Calculated properties

compound	symmetry	system	functional	remark	result
TlHg3Se2	No. 12	-	r2SCAN+rVV10	-	Fermi-level DOS including spin-orbit effects 0.004 per eV per atom
KAuF6 (potassium hexafluoroaurate(V))	No. 166	hole-type charge carriers	HSE06 + spin-orbit coupling	The holes are so heavy that they may hop rather than move in bands, which the calculation assumes	Seebeck coefficient at 900 K and a carrier concentration of 1e+18 cm⁻³ 845 μV/K; Seebeck coefficient at 900 K and a carrier concentration of 1e+19 cm⁻³ 647 μV/K; Seebeck coefficient at 900 K and a carrier concentration of 1e+20 cm⁻³ 448 μV/K; Seebeck coefficient at 900 K and a carrier concentration of 1e+21 cm⁻³ 246 μV/K
Bi6RuO12	P-1	-	DFT-HSE06	-	effective mass of holes m_h along the highest-mass direction 16 m_0; hole DOS effective mass 4.1 m_0; valence-band effective DOS at 300 K 2.1e+20 cm⁻³
Rh2Zn	No. 8	-	DFT-r2SCAN	-	stiffness coefficient c11 351 GPa; stiffness coefficient c12 147 GPa; stiffness coefficient c13 181 GPa; stiffness coefficient c22 347 GPa; stiffness coefficient c23 142 GPa; stiffness coefficient c33 314 GPa
Cs2SiBrCl5	No. 107	-	r2SCAN+rVV10	-	V/N 29.3 Å³ per atom
Tl2BaTe2	No. 166	-	rev-vdW-DF2	-	magnetic moment per atom 0.00 μB/atom
SrRuIrO6	No. 149	-	r2SCAN shifted to the HSE06 gap	-	n_o(589 nm) 4.28; refractive index along the c axis at 589 nm 3.36
YCu4Ga	No. 65	-	DFT-r2SCAN	-	V/N 15.0 Å³ per atom
ScVGe	P4/nmm	-	DFT-r2SCAN	-	3d orbital population per Sc atom (occupied states) 1.9; occupied Sc 3d band center relative to the Fermi level -1.75 eV; 3d orbital population per V atom (occupied states) 4.0; occupied V 3d band center relative to the Fermi level -1.46 eV; 4s orbital population per Ge atom (occupied states) 1.4; occupied Ge 4s band center relative to the Fermi level -9.02 eV
HfZrO4	Pc	N on O's site next to a vacancy of O, an ordered alloy	DFT-HSE06	a level of N_O–v_O may be missing	(-/2-) charge transition level above the VBM 5.31 eV; (-/2-) charge transition level below the CBM 0.27 eV; (2-/3-) charge transition level above the VBM 5.32 eV; (2-/3-) charge transition level below the CBM 0.26 eV
Ag3TcI2F6	No. 2	-	DFT-HSE06	-	calculated energy gap 0.00 eV
gamma-molybdenum monocarbide	No. 187	-	MS-PBEl	-	density of states N(E) averaged over approximately E_F ± 0.4 eV 0.221 states/eV per atom